Simulation summary

* orthorhombic Ge1 N2 Ti4 (space group #63): r2SCAN formation energy relative to the convex hull 46 meV atom⁻¹, energy of cohesion 6.01 eV per atom, density of states at the Fermi level 0.46 per eV per atom, bare Sommerfeld coefficient 7.56 mJ/(mol K²), mass density 5.63 g/cc
* orthorhombic iron palladium aluminum boride (Fe2PdAl2B2) (space group #65): r2SCAN formation energy relative to the convex hull 31 meV atom⁻¹, energy of cohesion 5.18 eV per atom, density of states at the Fermi level 0.27 per eV per atom, bare Sommerfeld coefficient 4.41 mJ/(mol K²), mass density 6.60 g/cc
* K2U2TiTe6 (space group C2/m): r²SCAN+rVV10 formation energy relative to the convex hull 48 meV atom⁻¹, energy of cohesion 4.16 eV per atom, density of states at the Fermi level 0.32 per eV per atom, bare Sommerfeld coefficient 8.4 mJ/(mol K²), mass density 5.71 g/cc, formation energy E_f calculated with spin–orbit coupling (SOC) -1.078 eV per atom
* cubic manganese gallium sulfide (Mn2GaS4) (space group #227): r2SCAN formation energy relative to the convex hull 35 meV atom⁻¹, energy of cohesion 3.93 eV per atom, density of states at the Fermi level 0.33 per eV per atom, bare Sommerfeld coefficient 5.39 mJ/(mol K²), mass density 3.84 g/cc
* orthorhombic yttrium germanide (Y3Ge7) (space group #65): r2SCAN formation energy relative to the convex hull 89 meV atom⁻¹, energy of cohesion 4.48 eV per atom, density of states at the Fermi level 0.29 per eV per atom, bare Sommerfeld coefficient 6.8 mJ/(mol K²), mass density 6.22 g/cc
* orthorhombic Mg2Ag8In intermetallic (space group #44): r2SCAN formation energy relative to the convex hull 43 meV atom⁻¹, energy of cohesion 2.69 eV per atom, density of states at the Fermi level 0.28 per eV per atom, bare Sommerfeld coefficient 7.2 mJ/(mol K²), mass density 8.40 g/cc
* tetragonal As5 La8 Si1 (space group #82): r²SCAN+rVV10 formation energy relative to the convex hull 16 meV atom⁻¹, energy of cohesion 5.28 eV per atom, density of states at the Fermi level 1.03 per eV per atom, bare Sommerfeld coefficient 34.0 mJ/(mol K²), mass density 6.46 g/cc
* Ba3In2Al3 (space group P63/mmc): r2SCAN formation energy relative to the convex hull 5 meV atom⁻¹, energy of cohesion 3.14 eV per atom, density of states at the Fermi level 0.41 per eV per atom, bare Sommerfeld coefficient 7.68 mJ/(mol K²), mass density 4.85 g/cc
* Cs2Zn3ScF12 (space group R-3m): r2SCAN formation energy relative to the convex hull 0.0 meV atom⁻¹, energy of cohesion 4.12 eV per atom, density of states at the Fermi level 0.20 per eV per atom, bare Sommerfeld coefficient 8.5 mJ/(mol K²), mass density 4.26 g/cc
* cubic CaNi4Sn12 intermetallic (space group #204): r2SCAN formation energy relative to the convex hull 51 meV atom⁻¹, energy of cohesion 3.66 eV per atom, density of states at the Fermi level 0.43 per eV per atom, bare Sommerfeld coefficient 17.2 mJ/(mol K²), mass density 7.29 g/cc, formation energy E_f calculated with spin–orbit coupling (SOC) -0.144 eV per atom
* La2C2F (space group C2/c): r2SCAN formation energy relative to the convex hull 3 meV atom⁻¹, energy of cohesion 6.25 eV per atom, density of states at the Fermi level 0.23 per eV per atom, bare Sommerfeld coefficient 2.75 mJ/(mol K²), mass density 5.54 g/cc
* fluorite-type terbium dihydride (TbH2): r2SCAN formation energy relative to the convex hull 0.0 meV atom⁻¹, density of states at the Fermi level 0.22 per eV per atom, bare Sommerfeld coefficient 1.53 mJ/(mol K²), mass density 7.49 g/cc [observed: density = 7.4 g/cm³ (fluorite)]
* orthorhombic IrPdZn6 intermetallic (space group #25): r2SCAN formation energy relative to the convex hull 14 meV atom⁻¹, energy of cohesion 2.82 eV per atom, density of states at the Fermi level 0.29 per eV per atom, bare Sommerfeld coefficient 5.52 mJ/(mol K²), mass density 10.42 g/cc, formation energy E_f calculated with spin–orbit coupling (SOC) -0.306 eV per atom
* monoclinic yttrium nickel silicide (YNi11Si) (space group #12): r2SCAN formation energy relative to the convex hull 42 meV atom⁻¹, energy of cohesion 4.85 eV per atom, density of states at the Fermi level 1.04 per eV per atom, bare Sommerfeld coefficient 31.7 mJ/(mol K²), mass density 8.25 g/cc
* BaBePuN3 (space group P21/m): r2SCAN formation energy relative to the convex hull 35 meV atom⁻¹, energy of cohesion 5.05 eV per atom, density of states at the Fermi level 0.15 per eV per atom, bare Sommerfeld coefficient 2.16 mJ/(mol K²), mass density 7.77 g/cc, formation energy E_f calculated with spin–orbit coupling (SOC) -1.191 eV per atom
* trigonal Hf2Pd3CuAl2 intermetallic (space group #156): r2SCAN formation energy relative to the convex hull 13 meV atom⁻¹, energy of cohesion 5.23 eV per atom, density of states at the Fermi level 0.35 per eV per atom, bare Sommerfeld coefficient 6.56 mJ/(mol K²), mass density 10.03 g/cc, formation energy E_f calculated with spin–orbit coupling (SOC) -0.717 eV per atom